DFT results

Within DFT (PBEsol), N substituting for S in KGdS2 [R-3m] (3.85% N) (remark: doubtful: the differences between the cells may be largely numerical noise or rounding) is found to have an average distance from the dopant site to its 3 nearest neighbors of 2.248 Å.